Task: estimate the HSE result for Ag6SeO6 in R-3 ((11-20)-plane biaxial strain: +2%).
Answer: theoretical bandgap 0.9 eV

Task: estimate the HSE result for FeCo2 in P-1.
Answer: theoretical bandgap 0.0 eV

Q: What does HSE give for Y6C3Se2S in C2/m (at 1.5 GPa)?
A: The theoretical bandgap is 0.4 eV.

Task: estimate the HSE result for Cs3NdDy2Te6 in C2/m (remark: 4f levels left out).
Answer: theoretical bandgap 1.9 eV

Task: estimate the HSE result for Ba7PdBi2O2 in I4/mmm.
Answer: theoretical bandgap 0.0 eV

Task: estimate the HSE result for InCuSe2 in R-3m.
Answer: theoretical bandgap 1.1 eV
Experiment gives InCuSe2 (chalcopyrite, I-42d) a band gap of 1.05 eV (p-type).

Task: estimate the HSE result for Ba2PuS6 in P42/nmc.
Answer: theoretical bandgap 1.5 eV

Task: estimate the optPBE-vdW result for CdHg4SeTe4 in Imm2 ((001)-plane biaxial strain: -3%).
Answer: theoretical bandgap 0.0 eV

Q: What does HSE give for Ca7Ce8Re8AgH48 in F-43m?
A: The theoretical bandgap is 0.5 eV.

Task: estimate the HSE result for C6H8O2 in C2/m.
Answer: theoretical bandgap 6.9 eV

Q: What does HSE give for BaPd2Ge in R-3m?
A: The theoretical bandgap is 0.0 eV.

Task: estimate the HSE result for Zn3Al24O40 in Cm.
Answer: theoretical bandgap 0.0 eV

Q: What does r2SCAN+rVV10 give for RbY7Te20 in Cm?
A: The theoretical bandgap is 0.0 eV.

Task: estimate the HSE result for Cd5SSeTe3 in R3m ((0001)-plane biaxial strain: +4.5%).
Answer: theoretical bandgap 1.1 eV

Task: estimate the HSE result for Y3TiN4 in Cmmm (at the lattice parameters of Y3ZrN4).
Answer: theoretical bandgap 0.0 eV

Q: What does GW (G0W0@PBE) give for B2 RhIn ((110)-plane biaxial strain: +1%)?
A: The theoretical bandgap is 0.0 eV.

Task: estimate the r²SCAN result for V3AlN in Cmcm.
Answer: theoretical bandgap 0.0 eV

Q: What does HSE give for Bi2InO4F in C2/m?
A: The theoretical bandgap is 3.5 eV.

Task: estimate the HSE result for C16H14Ag4I5N in Pc.
Answer: theoretical bandgap 2.0 eV

Q: What does LDA (VWN) give for ordered Sn0.25Si0.25Ge0.5 in P3m1?
A: The theoretical bandgap is 0.0 eV.

Task: estimate the r²SCAN result for Zr2V3Al in R-3m.
Answer: theoretical bandgap 0.0 eV

Q: What does HSE give for AlTiSbO6 in P42nm?
A: The theoretical bandgap is 3.4 eV.

Task: estimate the HSE result for the (11-20) surface of PdNi3GeSi in P3m1 (4.0 Å film).
Answer: theoretical bandgap 0.0 eV

Task: estimate the HSE result for potassium lanthanum tungstate in C2/m.
Answer: theoretical bandgap 5.3 eV

Task: estimate the HSE result for C16H16CdO10S in C2.
Answer: theoretical bandgap 4.6 eV

Task: estimate the HSE result for TlIr3Sb2Te6 in C2/m.
Answer: theoretical bandgap 0.3 eV

Task: estimate the MS1 result for Ti8NiHg3 in P4/mmm.
Answer: theoretical bandgap 0.0 eV

Q: What does HSE give for PuSbOS2 in P21/m?
A: The theoretical bandgap is 0.0 eV.

Q: What does HISS give for HfSnS3Se in Pm?
A: The theoretical bandgap is 0.9 eV.

Task: estimate the HISS+SOC result for Ta3Nb4 in I4/mmm ((001)-plane biaxial strain: -2.4%).
Answer: theoretical bandgap 0.0 eV

Task: estimate the r2SCAN+D3(BJ) result for Hf2SnS5Se in P3m1 ((0001)-plane biaxial strain: +3%).
Answer: theoretical bandgap 1.1 eV

Task: estimate the DD-r2SCANH with spin-orbit coupling result for Be3Sn2P4Se in P222.
Answer: theoretical bandgap 2.1 eV